Calculated properties

Compound, Method, Remark, Result
AuAl2 with 1/7 of the Au sublattice occupied by Ag, DFT (r2SCAN), -, relative volume change upon formation from the pure elements 10.29 %; ΔfH -0.4129 eV/atom; E(compound) − E(competing phases) 0.0037 eV/atom
bulk Ag3In, DFT (r2SCAN), -, relative volume change upon formation from the pure elements -6.12 %; ΔfH -15.88 kJ/mol; E(compound) − E(competing phases) 1.72 kJ/mol
AuGa2 with 2 of 7 Au atoms replaced by Pd and 4 of 14 Ga atoms by Zn, DFT (r2SCAN), -, relative volume change upon formation from the pure elements 3.68 %; ΔfH -0.279 eV/atom; E(compound) − E(competing phases) 0.013 eV/atom
Cu10Sn3 with 10/20 of the Cu sublattice occupied by Pt, DFT (r2SCAN), it fails the test of stability, relative volume change upon formation from the pure elements -7.73 %; ΔfH -0.285 eV/atom; E(compound) − E(competing phases) 0.11 eV/atom
Cu3Sn with Pt on 3 of 30 Cu sites, DFT (r2SCAN), -, relative volume change upon formation from the pure elements -9.21 %; ΔfH -0.0649 eV/atom; E(compound) − E(competing phases) 0.063 eV/atom
Cu10Sn3 with 8 of 20 Cu atoms replaced by Zn and 1 of 6 Sn atoms by Ga, DFT (r2SCAN), it fails the test of stability, relative volume change upon formation from the pure elements -1.67 %; ΔfH 0.0095 eV/atom; E(compound) − E(competing phases) 0.1054 eV/atom
Ni2In with 5 of 16 Ni atoms replaced by Au and 1 of 8 In atoms by Pb, DFT (r2SCAN), -, relative volume change upon formation from the pure elements -13.3 %; ΔfH -0.0460 eV/atom; E(compound) − E(competing phases) 0.101 eV/atom
Ni3Sn4 with 1/9 of the Ni sublattice occupied by Fe, DFT (r2SCAN), -, relative volume change upon formation from the pure elements -11.8 %; ΔfH -0.199 eV/atom; E(compound) − E(competing phases) 0.020 eV/atom
bulk Pt7Sb, DFT (r2SCAN), -, relative volume change upon formation from the pure elements -8.23 %; ΔfH -76.00 kJ/mol; E(compound) − E(competing phases) 15.60 kJ/mol; elastic modulus (E) 103.200 GPa; bulk modulus (K) 240.0 GPa; isotropic shear modulus G 36.1 GPa
bulk Au3Zn, DFT (r2SCAN), -, relative volume change upon formation from the pure elements -0.83 %; ΔfH -58.12 kJ/mol; E(compound) − E(competing phases) -15.52 kJ/mol; elastic modulus (E) 88.900 GPa; bulk modulus (K) 143.7 GPa; isotropic shear modulus G 31.8 GPa
bulk Pd3Sn, DFT (r2SCAN), -, relative volume change upon formation from the pure elements -11.4 %; ΔfH -208.8 kJ/mol; E(compound) − E(competing phases) -40 kJ/mol
bulk NiGa5, DFT (r2SCAN), -, relative volume change upon formation from the pure elements -11.3 %; ΔfH -88.8 kJ/mol; E(compound) − E(competing phases) 14.4 kJ/mol
Ag3In with 5 of 15 Ag atoms replaced by Cu and 2 of 5 In atoms by Zn, DFT (r2SCAN), -, relative volume change upon formation from the pure elements -4.89 %; ΔfH -0.00259 eV/atom; E(compound) − E(competing phases) 0.047 eV/atom
Au5Sn with 2 of 20 Au atoms replaced by Fe and 2 of 4 Sn atoms by In, DFT (r2SCAN), -, relative volume change upon formation from the pure elements -3.81 %; ΔfH -0.0186 eV/atom; E(compound) − E(competing phases) 0.0611 eV/atom
bulk PdSb2, DFT (r2SCAN), -, relative volume change upon formation from the pure elements -11.15 %; ΔfH -100.95 kJ/mol; E(compound) − E(competing phases) -16.77 kJ/mol; elastic modulus (E) 97.600 GPa; bulk modulus (K) 95.9 GPa; isotropic shear modulus G 36.7 GPa
Cu3Sn with 1/10 of the Sn sublattice occupied by Al, DFT (r2SCAN), -, relative volume change upon formation from the pure elements -8.88 %; ΔfH -0.0186 eV/atom; E(compound) − E(competing phases) 0.025 eV/atom
NiAl3 with 2/24 of the Al sublattice occupied by Pb, DFT (r2SCAN), it fails the test of stability, relative volume change upon formation from the pure elements -3.13 %; ΔfH -0.316 eV/atom; E(compound) − E(competing phases) 0.095 eV/atom
NiSb2 with 2/8 of the Ni sublattice occupied by Cu, DFT (r2SCAN), -, relative volume change upon formation from the pure elements -12.2 %; ΔfH -0.122 eV/atom; E(compound) − E(competing phases) 0.024 eV/atom
Ag3Sb with 2/6 of the Sb sublattice occupied by Zn, DFT (r2SCAN), -, relative volume change upon formation from the pure elements -5.00 %; ΔfH 0.0274 eV/atom; E(compound) − E(competing phases) 0.0393 eV/atom
CuGa2 with 1 of 7 Cu atoms replaced by Ni and 3 of 14 Ga atoms by Al, DFT (r2SCAN), -, relative volume change upon formation from the pure elements -6.65 %; ΔfH -0.132 eV/atom; E(compound) − E(competing phases) 0.029 eV/atom
Cu7In3 with Pb on 2 of 12 In sites, DFT (r2SCAN), -, relative volume change upon formation from the pure elements -8.98 %; ΔfH 0.00223 eV/atom; E(compound) − E(competing phases) 0.034 eV/atom
Ag3Sn with 7/18 of the Ag sublattice occupied by Co, DFT (r2SCAN), it fails the test of stability, relative volume change upon formation from the pure elements -5.55 %; ΔfH 0.163 eV/atom; E(compound) − E(competing phases) 0.18 eV/atom
bulk Co3Sn2, DFT (r2SCAN), -, relative volume change upon formation from the pure elements -12.06 %; ΔfH 13.95 kJ/mol; E(compound) − E(competing phases) 18.60 kJ/mol; elastic modulus (E) 131.800 GPa; bulk modulus (K) 123.8 GPa; isotropic shear modulus G 49.8 GPa
Ag3Sn with 2 of 18 Ag atoms replaced by Zn and 1 of 6 Sn atoms by Pb, DFT (r2SCAN), -, relative volume change upon formation from the pure elements -4.43 %; ΔfH 0.0161 eV/atom; E(compound) − E(competing phases) 0.032 eV/atom
Ni3Sn with 1/6 of the Sn sublattice occupied by In, DFT (r2SCAN), -, relative volume change upon formation from the pure elements -14.9 %; ΔfH -0.144 eV/atom; E(compound) − E(competing phases) 0.013 eV/atom
Pd5Al3 with Au on 10 of 20 Pd sites and Sn on 4 of 12 Al sites, DFT (r2SCAN), it fails the test of stability, relative volume change upon formation from the pure elements -4.50 %; ΔfH -0.494 eV/atom; E(compound) − E(competing phases) 0.068 eV/atom
Fe3Ga4 with 5/12 of the Ga sublattice occupied by Sb, DFT (r2SCAN), it fails the test of stability, relative volume change upon formation from the pure elements -12.01 %; ΔfH 0.1167 eV/atom; E(compound) − E(competing phases) 0.2791 eV/atom
NiIn with Zn on 5 of 12 Ni sites and Al on 1 of 12 In sites, DFT (r2SCAN), it fails the test of stability, relative volume change upon formation from the pure elements -3.95 %; ΔfH -0.166 eV/atom; E(compound) − E(competing phases) 0.059 eV/atom
Ag3In with 5/15 of the Ag sublattice occupied by Cu, DFT (r2SCAN), -, relative volume change upon formation from the pure elements -6.73 %; ΔfH -0.000735 eV/atom; E(compound) − E(competing phases) 0.044 eV/atom
bulk Au8Al3, DFT (r2SCAN), -, relative volume change upon formation from the pure elements -1.98 %; ΔfH -288.6 kJ/mol; E(compound) − E(competing phases) -2.1 kJ/mol
AuSn with 5 of 10 Au atoms replaced by Pd and 2 of 10 Sn atoms by In, DFT (r2SCAN), -, relative volume change upon formation from the pure elements -2.43 %; ΔfH -0.401 eV/atom; E(compound) − E(competing phases) -0.0050 eV/atom
PdSn with 2/12 of the Pd sublattice occupied by Fe, DFT (r2SCAN), it fails the test of stability, relative volume change upon formation from the pure elements -8.40 %; ΔfH -0.432 eV/atom; E(compound) − E(competing phases) 0.056 eV/atom